Computed values

r2SCAN gives the (010) wolframite-type MgMoO4 surface a surface IP of 7.2 eV. r2SCAN predicts that the (120) surface of ZnAlON (Pca21) (ending in Zn0.5O0.5 (out of ZnAlON) over Zn0.5AlO0.5N (out of ZnAlON) and ZnAlON, from the bulk band edges) has a surface IP of 6.3 eV. r2SCAN+rVV10 predicts that the (100) Li3In7P8 surface (I-4m2) has a surface IP of 5.1 eV. TASK gives the (010) GaAl4P4As surface (Cm) (film 5.8 angstroms in thickness) a surface IP of 5.8 eV. r2SCAN gives the (100) surface of AgBiSF2 (Cmcm) (7.6 Å film) a surface IP of 6.3 eV. Experimentally, SnO (P4/nmm) has a surface ionisation energy of 4.65 eV (film, p-type, measured in air, photoelectron spectroscopy in air). r2SCAN predicts that a 2D form of α-SnO (P4/nmm) (3-layer-thick film) has a surface IP of 4.4 eV. r2SCAN predicts that the (110) InGa7O12 surface (P-1) (top layer 3 O, then InGa3O5, from the bulk band edges) has a surface IP of 7.1 eV. HSE06 predicts that the (21-1) α-Sr2Cu(BO3)2 surface (top layer O (out of BO2), then O (out of BO), B (out of BO), BO (out of BO2) and Sr2O2, from the bulk band edges) has a surface IP of 5.7 eV. r2SCAN gives the (11-20) Be2Si2C3 surface (R3m) a surface IP of 5.1 eV. HSE06 gives the (0001) W2MoSe2S4 surface (P-6m2) (top layer S, then W, S and Se, from the bulk band edges) a surface IP of 5.5 eV. HSE06 gives the (001) Ba2Bi2O2Se3 surface (C2/m) (top layer half a plane of Se, then Bi, Se and O, from the bulk band edges) a surface IP of 5.2 eV. HSE06 gives the (101) Ga2GeSe surface (I-42d) (top layer half a plane of Ga, then Se, from the bulk band edges) a surface IP of 5.2 eV.